First-principles data

r2SCAN meta-GGA predicts that triclinic Zn₉Ag₂Cu (space group P1̄) has a unit cell volume (12 atoms) of 178.4 Å³ and a volume per atom of 14.87 Å³. r2SCANh gives Ag3PS4 (space group R3) a volume of the conventional unit cell (hexagonal axes) of 515.3 Å³ and a number of atoms in the cell of 24. OFR2 gives triclinic Cd₂Zn₂SeS₃ (space group P1) a cell volume of 175.3 Å³ and a number of atoms in the cell of 8. vdW-DF-C09 predicts that hexagonal Pt₃CaB (space group P6̄m2) has a unit cell volume (Z = 1) of 76.60 Å³ and a volume per atom of 15.32 Å³. GGA-PBEsol predicts that tiemannite (HgSe) has a unit cell volume of 231.8 Å³ and a number of formula units Z of 4. r2SCAN meta-GGA gives orthorhombic YbSb₂O₄Cl (space group Pnc2) a unit cell volume of 259.5 Å³ and a number of formula units Z of 2. r2SCAN+U gives K4Ba3V4O15 (space group R-3m) a unit-cell volume (hexagonal axes, 78 atoms) of 1498 Å³. GGA-PBEsol predicts that tetragonal In₅CuSe₈ (space group P4̄2m) has a conventional cell volume of 379.3 Å³, a number of atoms in the cell of 14 and a volume per atom of 27.10 Å³. PET-OMat-S (machine-learned potential) gives In7GaAsSb7 (space group Cm) a unit cell volume of 1112 Å³, a number of formula units Z of 2 and a volume per atom of 34.75 Å³. r2SCAN meta-GGA gives wurtzite ZnO a cell volume V of 47.48 Å³ and a number of formula units Z of 2. r2SCAN meta-GGA gives monoclinic Zr₃CuPS₄ (space group P2/m) a unit-cell volume of 358.6 Å³, a number of formula units Z of 2 and a volume per atom of 19.92 Å³. rVV10 predicts that triclinic Sb₂SeTe₂ (space group P1̄) has a unit cell volume of 483.0 Å³, a number of formula units Z of 3 and a volume per atom of 32.20 Å³. GGA-PBEsol predicts that orthorhombic Ga₃Y₂LaIn₃ (space group Amm2) has a unit cell volume (18 atoms) of 416.4 Å³ and a volume per atom of 23.13 Å³. r2SCAN meta-GGA predicts that tetragonal Cd₂Pb₃S₅ (space group I4/mmm) has a unit cell volume of 486.0 Å³ and a number of atoms in the cell of 20. r2SCAN+D3(BJ)-ATM predicts that hexagonal AlPt₂Sc (space group P6₃/mmc) has a cell volume V of 134.6 Å³ and a number of atoms in the cell of 8. MACE-MPA-0 (machine-learned potential) predicts that tetragonal Rh₂LuAs₂ (space group P4/nmm) (remark: doubtful: it relaxed to a cell whose proportions differ from the given one's by over 8%) has a volume of the conventional unit cell of 178.4 Å³ and a number of atoms in the cell of 10.